First-principles data

formula  symmetry  functional  remark  result
Mg2HgZnSe4  Pmm2  mBEEF  -  unit cell volume 209.2 Å³; number of formula units Z 1
Ba2F5  Ibam  r2SCAN  -  conventional cell volume 474.3 Å³; number of atoms in the cell 28
HfRh3Ge2  P63/mmc  PET-MAD-S 1.6 (machine-learned potential)  -  cell volume V (12 atoms) 182.1 Å³
B₂Al₂NAs₃  C2, no. 5  PET-OMat-S (machine-learned potential)  -  volume of the conventional unit cell 241.2 Å³; number of formula units Z 2; volume per atom 15.07 Å³
Na-Bi compound Na₂Bi  P-62c, no. 190  r2SCAN  -  cell volume V 525.8 Å³; number of atoms in the cell 18
Lu2B4O8(C2O4)  P-1  r2SCAN  -  conventional cell volume (20 atoms) 228.0 Å³
KCa₄Hg₂TlC₁₆  P3m1, no. 156  r2SCAN+rVV10  -  volume of the unit cell (24 atoms) 396.2 Å³
rock-salt PbTe  Fm-3m  PBEsol  -  unit cell volume (Z = 4) 267.2 Å³; volume per atom 33.40 Å³
tantalum tungsten nitride (TaW₂N₃)  P-6m2, no. 187  PET-OMat-S (machine-learned potential)  -  volume of the conventional unit cell (Z = 1) 63.50 Å³
BiGa2FeO6  R3  PBEsol  not the ground state  conventional cell volume (hexagonal axes) 330.9 Å³; number of formula units Z 3
Bi2ZnB2O7  Pba2  HSEsol  -  unit cell volume (48 atoms) 570.2 Å³
PuBr₂Cl₂  Cmmm, no. 65  r2SCAN+rVV10  -  unit cell volume (10 atoms) 313.6 Å³; volume per atom 31.36 Å³
Dy4Ni4BiSb3  P-43m  r2SCAN  -  unit cell volume (12 atoms) 258.4 Å³
strontium gallate  P2₁/c, no. 14  B3LYP  -  volume of the conventional unit cell 833.8 Å³; number of atoms in the cell 56; volume per atom 14.89 Å³
Mg₄SnSiO₈  I-4, no. 82  MACE-MPA-0 (machine-learned potential)  -  unit cell volume (28 atoms) 361.8 Å³
tin monophosphide  P6₃/mmc, no. 194  optB86b-vdW  -  conventional cell volume (Z = 4) 215.6 Å³
aluminum indium arsenide (AlIn₅As₆)  Cm, no. 8  PET-OMAD-S (machine-learned potential)  -  unit-cell volume (Z = 2) 654.7 Å³
Pd-Cd compound Pd₅Cd  Cmmm, no. 65  HSE06  -  volume of the unit cell 187.0 Å³; number of formula units Z 2
MoWO6  Pma2  HSE06  -  unit cell volume (16 atoms) 223.5 Å³
In3GaAlP2As3  Cm  PBEsol  -  volume of the unit cell (20 atoms) 495.1 Å³; volume per atom 24.75 Å³
scandium manganese iron germanide (ScMnFeGe₂)  I-4m2, no. 119  r2SCAN  -  unit cell volume 157.3 Å³; number of atoms in the cell 10
CsNaB₂Se₆  P1, no. 1  r2SCAN+rVV10  -  unit cell volume (10 atoms) 264.4 Å³
C15 HfZn₂  Fd-3m, no. 227  PBE  -  cell volume V 390.4 Å³; number of formula units Z 8
ordered Sr₀.₂₅Ca₀.₇₅S  R-3m, no. 166  PBEsol  -  unit cell volume (hexagonal axes) 561.0 Å³; number of atoms in the cell 24